DFT results

r2SCAN predicts that Ag2Ir2O5 in C2/m, no. 12 (remark: the magnetic order is undecided) has a total spin moment of 0.07 μB per formula unit. PBEsol+SOC gives Cd2CuZnO4 in P-42m, no. 111 (remark: another spin order may be lower) a magnetic moment of 0.99 μB/formula unit. r2SCAN gives Sr2La6O11 in C2/m, no. 12 a total magnetic moment of 0.00 μB per formula unit. r2SCAN gives AlIrO4 in P21/c, no. 14 a magnetic moment per formula unit of 0.00 μB. r2SCAN predicts that ScRuAl in Cmcm has a magnetic moment of 0.00 μB per formula unit. r²SCAN+rVV10 predicts that Ca3Mn6NiAs6 in P1, no. 1 has a total spin moment of 0.00 μB/formula unit. LDA gives MnRhTe in F-43m a net magnetic moment per f.u. of 4.00 μ_B. r2SCAN gives Co5Al3 in Cmmm, no. 65 a net magnetic moment of 5.97 μB per formula unit. HSE06 predicts that Co2Pt in P-3m1, no. 164 (remark: doubtful: the run may have ended in a false, metastable or unconverged electronic or spin state) has a magnetic moment per formula unit of 4.26 μB. PBE predicts that PuSc2B2 in P-6m2, no. 187 has a magnetic moment of 0.00 μB per formula unit. HSE06 predicts that Ni5Ge in C2/m, no. 12 has a magnetic moment per formula unit of 3.20 μB. r2SCAN gives Ag2Hg2InV3O12 in Cc, no. 9 a magnetic moment per formula unit of 0.00 μB. LDA predicts that Y2Co2Ga in C2/c, no. 15 has a net magnetic moment per f.u. of 0.00 μ_B. r²SCAN+rVV10 predicts that PbSb(BF4)F6 in P1 has a net moment of 0.00 μB/formula unit. r2SCAN predicts that RbAuSe in Pmma, no. 51 has a total spin moment per formula unit of 0.00 μB. r2SCAN predicts that ScHfZrN3 in I4mm, no. 107 has a total spin moment per formula unit of 0.00 μB.